Compound  Symmetry  Case  Theory  Remark  Result
monoclinic CaH₂PbO₂Br₂  Cm  (010) face, film thickness 9.7 Å  HSEsol  -  calculated minimum direct energy gap 3.969 eV
tetragonal KTl₂VSe₄  I4̄2m  -  HSE06  -  calculated minimum direct band gap 2.17 eV; bandgap calculated with spin–orbit coupling (SOC) 2.13 eV; calculated direct gap Eg,dir with spin-orbit coupling included 2.13 eV
orthorhombic BaCaZnSe₃  Cmcm  -  HSE06  -  calculated energy band gap 2.7 eV
Ba3Zn2As4  C2/m  -  MACE-MPA-0 (machine-learned potential)  -  lowest optical-branch frequency at the BZ center (negative for an imaginary mode) 61.72 1/cm
amorphous Si₀.₇₁B₀.₂₉O₁.₈₆  -  -  r²SCAN  a learned potential made the glass  ε(0) 3.660
orthorhombic CaTi₂N₃  Immm  -  HSE06  -  lowest optical-branch frequency at the BZ center (negative for an imaginary mode) 144.3 1/cm
triclinic PbCrSn₂Cl₈  P1̄  -  r²SCAN+U+rVV10  -  magnetic moment 0.0 Bohr magnetons per atom
tetragonal Cs₂VF₄  I4/mmm  -  HSE06  not the ground state  calculated energy band gap 3.2 eV
monoclinic TiNiPd  C2/m  -  r²SCAN  -  ρλ figure of merit along the worst transport axis 18.0 ×10⁻¹⁶ Ω m²
orthorhombic CaB₄O₇  Pmn2₁  temp. 600 K  r²SCAN  -  median mean free path of heat carriers 2.9 nm; median heat-carrier speed 3.2 km s⁻¹; τ_median of heat-conducting phonons 1.1 ps
orthorhombic CaH₄C₄O₆  C222₁  -  r²SCAN  -  maximum polar-mode LO frequency ωLO 3321 1/cm
Er2O2(CN2)  P-3m1  holes  r²SCAN+SOC  -  Seebeck coefficient α for a doping density of 1e+18/cm³ at 900 K 836 μV/K; Seebeck coefficient α for a doping density of 1e+19/cm³ at 900 K 637 μV/K; Seebeck coefficient α for a doping density of 1e+20/cm³ at 900 K 439 μV/K; Seebeck coefficient α for a doping density of 1e+21/cm³ at 900 K 242 μV/K
Hf4Ru3Rh  Pmmm  -  r²SCAN  -  interband contribution to ε2 at 3 eV 15; interband contribution to ε2 at 5 eV 14
orthorhombic Sc₂ZnAl₅  Pbam  -  r²SCAN  -  reflectivity (450 nm) 62 %; reflectivity (550 nm) 63 %; reflectivity (633 nm) 57 %; reflectivity (650 nm) 57 %
stannite-type Cu₂CdSnTe₄  -  -  r²SCAN  -  B0 49 GPa
PdCrTeO6  P42nm  -  r²SCAN  -  magnetic moment 0.1 Bohr magnetons per atom
Sr₃P₂O₈(011̄2)/SrO(100) heterointerface  -  -  r²SCAN+rVV10 with HSE06 band edges  -  valence band offset of Sr₃P₂O₈ with respect to SrO -1.98 eV; conduction band offset of Sr₃P₂O₈ with respect to SrO 0.778 eV
orthorhombic SnSiO₄  Cmmm  biaxial ε∥ = -3%, (001) plane  WC  -  calculated energy band gap 2.7 eV
orthorhombic Cs₂NaCrAs₂  Ibam  -  r²SCAN+SOC  -  magnetocrystalline anisotropy coefficient 0.016 MJ/m³; MCA energy 0.018 meV per magnetic atom; magnetization due to electron spin 0.19 T
SmPtSn  P-62m  -  r²SCAN  -  electrical resistivity along the a axis at 300 K 48 μΩ cm; ρ (I ∥ c) at 300 K 24 μΩ cm
tetragonal SrMg₂Ir₂B  P4/mmm  -  r²SCAN  -  mean atoms-in-molecules (AIM) basin volume for Sr 20.8 Å³; mean atoms-in-molecules (AIM) basin volume for Mg 8.9 Å³; mean atoms-in-molecules (AIM) basin volume for Ir 27.8 Å³; mean atoms-in-molecules (AIM) basin volume for B 9.2 Å³
Sc4SbS2  Cmcm  -  r²SCAN  -  volume-normalised absorption cross-section of a small spherical particle in water over 400–700 nm 23 μm²/μm³; volume-normalised absorption cross-section of a small spherical particle in water over 700–1350 nm 8.0 μm²/μm³
RbAgS3  -  (001) film, about 10 Å thick (on the ordered crystal's own axes)  HSE06  -  electron affinity (EA) 2.8 eV
BaFe2O4  Cmc21  -  HSE06, on the structure from r²SCAN+U  -  ε∞ 3.91